Computed values

r2SCAN+U gives CoSbOF5 (P2/c) a net magnetisation per formula unit of 0.00 μB. HISS gives Sn3CoAgAu7 (Imm2, orthorhombic) (remark: doubtful; another spin order may be lower) a magnetic moment per formula unit of 1.79 μB. r2SCAN predicts that BiPb3Ni4Zr4 (P-43m, cubic) has a net moment of 0.00 μB/formula unit. r2SCAN+rVV10 predicts that CrNaGeS3 (P2_1/m, monoclinic) has a total spin moment per formula unit of 0.00 μB. PBE predicts that Ni2MnP (Fm-3m, cubic) (remark: another spin order may be lower) has a total spin moment of 4.01 μB/formula unit. r2SCAN gives Sc3Mn3S8 (C2/m, monoclinic) a total magnetic moment of 0.00 μB/formula unit. r2SCAN gives Al2Cu4Ce (Pnma, orthorhombic) (remark: the magnetic order is undecided) a net magnetic moment of 0.96 μB/formula unit. r2SCAN predicts that TiMnN2 (P6_3mc, hexagonal) has a net moment of 0.00 μB/formula unit. r2SCAN predicts that CsAg2In (Pmmn) has a total magnetic moment of 0.00 μB per formula unit. r2SCAN predicts that CoPaGe (F-43m, cubic) has a magnetic moment per formula unit of 0.00 μB. r2SCAN+U predicts that SrMoP2O8 (P-1, triclinic) has a total spin moment of 0.00 μB/formula unit. r2SCAN gives V2SnO6 (C2/m, monoclinic) a total moment μ_tot of 2.00 μB per formula unit.